DFT results

EAM (force field) predicts that PdNi2 (C2/m) has a unit cell volume of 149.0 Å³ and a number of formula units Z of 4.
DFT-PBEsol predicts that TlGe2SbSe6 (P1) has a unit cell volume (Z = 1) of 276.4 Å³ and a volume per atom of 27.64 Å³.